Calculations on Sr₂ZrGeO₆ [Fm3̄m, No. 225] with GW (G₀W₀@r²SCAN) yield a calculated least direct gap of 6.62 eV, a quasiparticle weight at valence top of 0.78, a quasiparticle weight at conduction bottom of 0.82, a calculated band gap with spin-orbit coupling of 6.59 eV and a calculated least direct gap with spin-orbit coupling of 6.59 eV. With r²SCAN+rVV10, we obtain for monolayer phosphorene on Au(111) a unrelaxed work of separation of 0.895 J/m², a spacing of 2.636 Å, a work function of the contact of 5.268 eV and a change of vacuum level on adding the sheet of -0.531 eV. With DFT (PBEsol), we obtain for Cs2N3Br [P4/mbm] a bulk modulus of 16 GPa. Calculations on Cr(SeO₃)F [P1̄, No. 2] (600 K) with r²SCAN+U yield a median free path (heat carriers) of 22 nm, a median speed (heat carriers) of 3.1 km/s and a median lifetime (heat carriers) of 6.0 ps. Calculations on CaAg₃Si₂ [Cmmm, No. 65] with DFT (PBEsol) yield a bulk modulus of 88 GPa. With DFT (PBEsol), we obtain for MgGeSe3 [R-3] a lowest optical phonon at the zone centre (negative if imaginary) of 69.51 cm⁻¹. Calculations on O on N's site next to Y on Al's site in wurtzite AlN [P63mc] with hybrid DFT (HSE06) yield a binding energy (positive if they attract) (O_N(+1) + Y_Al(0) → O_N–Y_Al(+1)) of 0.56 eV and a binding energy (positive if they attract) (O_N(-1) + Y_Al(0) → O_N–Y_Al(-1)) of 0.83 eV. With DFT (PBEsol), we obtain for CaCuAu₃Al₈ [C2/m, No. 12] a density of states within about 0.4 eV of the Fermi level of 0.257 states/eV per atom. With DFT (r2SCAN), we obtain for TaMnRh₂ [I4/mmm, No. 139] a states at Fermi level with spin-orbit coupling of 0.19 per eV per atom and a cohesive energy with spin-orbit coupling of 5.88 eV/atom. Calculations on a Zn substitutional on Sc in KSc₂F₇ [Cmmm, No. 65] (at the defect's most favorable μ limit) with r²SCAN with HSE06 band edges (remark: further charges may be stable) yield a formation energy with Fermi level in mid gap of -0.60 eV. With r²SCAN+rVV10, we obtain for a half-Heusler LiAlSi(100)/cubic Si(100) junction a work of separation of 2.29 J/m², a shortest distance across of 2.35 Å and an interface dipole of 0.0544 eV. Calculations on C₈H₁₆Cu₄I₄S₄ [P4/n, No. 85] with r²SCAN+rVV10 shifted to the HSE06 gap yield a refractive index at long wavelengths of 2.02, an electronic permittivity of 4.10, a refractive index at 589 nm of 2.11, a birefringence at long wavelengths of 0.086, a birefringence at 589 nm of 0.106 and a Abbe number of 14. Calculations on a B2 ErMg(110)/orthorhombic InGaN₂(100) [wurtzite (11-20)] junction with r²SCAN+rVV10 (remark: this method failed a lab check: work of separation) yield a work of separation of 2.94 J/m². Calculations on Np2C3 [I-43d] with DFT (r2SCAN) yield a volume of 14.0 Å³ per atom. Calculations on Na3FeO4 [P2/c] with DFT (r2SCAN) yield a Neel temperature of 40 K, a Curie Weiss temperature of -168 K, a fastest magnon speed of 7.7 km/s and a slowest magnon speed of 2.2 km/s. With r²SCAN+rVV10 with HSE06 band edges, we obtain for Cu on Hg's site in stannite Cu2HgSiTe4 [I-42m] (in the growth that favours it most) a formation energy with Fermi level in mid gap of 0.11 eV.